Computed values

* RbCrTe2 (R3m): r2SCAN+rVV10 shifted to the HSE06 gap refractive index at long wavelengths 2.97, electronic permittivity 8.81, refractive index at 589 nm 3.21, birefringence at long wavelengths 0.390, birefringence at 589 nm 0.313, onset of direct absorption at 1 per μm 1.50 eV
* Ra4TeSe3 (Pmmm): r2SCAN+rVV10 shifted to the HSE06 gap refractive index at long wavelengths 2.20, electronic permittivity 4.85, refractive index at 589 nm 2.34, birefringence at long wavelengths 0.001, birefringence at 589 nm 0.003, Abbe number 9.8
* K2TlCrBr6 (P21/c): r2SCAN+U+rVV10 shifted to the HSE06 gap refractive index at long wavelengths 1.99, electronic permittivity 3.96, refractive index at 589 nm 2.15, birefringence at long wavelengths 0.031, birefringence at 589 nm 0.054, onset of direct absorption at 1 per μm 2.61 eV
* monoclinic K2Mg2Nb4O13 (C2/m, no. 12): r2SCAN shifted to the HSE06 gap refractive index at long wavelengths 1.95, electronic permittivity 3.81, refractive index at 589 nm 2.00, birefringence at long wavelengths 0.124, birefringence at 589 nm 0.134, Abbe number 30
* Sn2P2Se6 (Pc): r2SCAN+rVV10 shifted to the HSE06 gap refractive index at long wavelengths 3.07, electronic permittivity 9.39, refractive index at 589 nm 3.59, birefringence at long wavelengths 0.036, birefringence at 589 nm 0.192, onset of direct absorption at 1 per μm 2.22 eV
* Tl2Mn2VSe4 (C2/m): r2SCAN shifted to the HSE06 gap refractive index at long wavelengths 2.79, electronic permittivity 7.79, refractive index at 589 nm 3.12, birefringence at long wavelengths 0.056, birefringence at 589 nm 0.051, onset of direct absorption at 1 per μm 2.27 eV
* monoclinic SrGeTe3 (P2_1/c, no. 14): r2SCAN+rVV10 shifted to the HSE06 gap refractive index at long wavelengths 3.04, electronic permittivity 9.26, refractive index at 589 nm 3.09, birefringence at long wavelengths 0.635, birefringence at 589 nm 0.134, onset of direct absorption at 1 per μm 0.97 eV
* orthorhombic Rb5AmO4 (Pmmn, no. 59): r2SCAN+rVV10 shifted to the HSE06 gap refractive index at long wavelengths 1.79, electronic permittivity 3.19, refractive index at 589 nm 1.95, birefringence at long wavelengths 0.021, birefringence at 589 nm 0.054, onset of direct absorption at 1 per μm 2.10 eV
* Sr2GaMoO6 (P21/c): r2SCAN+U shifted to the HSE06 gap refractive index at long wavelengths 2.24, electronic permittivity 5.00, refractive index at 589 nm 1.92, birefringence at long wavelengths 0.011, birefringence at 589 nm 0.238, onset of direct absorption at 1 per μm 1.85 eV
* triclinic C13H12N2O2 (P-1, no. 2): r2SCAN+rVV10 shifted to the HSE06 gap refractive index at long wavelengths 1.73, electronic permittivity 2.98, refractive index at 589 nm 1.76, birefringence at long wavelengths 0.249, birefringence at 589 nm 0.297, Abbe number 23
* Cs2GeO2S (C2/m): r2SCAN+rVV10 shifted to the HSE06 gap refractive index at long wavelengths 1.78, electronic permittivity 3.17, refractive index at 589 nm 1.81, birefringence at long wavelengths 0.134, birefringence at 589 nm 0.151, Abbe number 31
* rhombohedral K2Ti(OH)6 (R-3, no. 148): r2SCAN+rVV10 shifted to the HSE06 gap refractive index at long wavelengths 1.64, electronic permittivity 2.69, refractive index at 589 nm 1.66, birefringence at long wavelengths 0.036, birefringence at 589 nm 0.034, Abbe number 34